copper beryllium gallium selenide (CuBeGaSe$_3$) in Cm, 600 K | r2SCAN | phonon frequency below which 50% of the heat is carried: 39 1/cm | phonon frequency below which 90% of the heat is carried: 93 1/cm
TiSi$_2$O$_6$ in C2/c, 600 K | r2SCAN | phonon frequency below which 50% of the heat is carried: 95 1/cm | phonon frequency below which 90% of the heat is carried: 444 1/cm